Calculated properties

Q: What does HSE06 give for CoPdPt6Si4 (Pm)?
A: The cell volume is 169.0 Å³, the number of atoms in the cell is 12 and the volume per atom is 14.09 Å³.